calcium metavanadate in #12, Si-for-vanadium substitution (Si_V) by r2SCAN with HSE06 band edges (remark: further charges may be stable) -> emission width at 300 K (electron capture at charge 0) 0.69 eV
monoclinic hafnia in #14, Ti interstitial (Tiᵢ) by r2SCAN with HSE06 band edges -> emission width at 300 K (hole capture at charge +2) 0.59 eV
beta-zinc pyrophosphate, Al-for-Zn substitution (AlZn) by r2SCAN with HSE06 band edges (remark: further charges may be stable) -> emission width at 300 K (hole capture at charge 0) 0.84 eV
In₂Ba₄Te₂Se₅ in #127, missing In atom (VIn) by r2SCAN+rVV10 with HSE06 band edges -> emission width at 300 K (electron capture at charge -2) 0.42 eV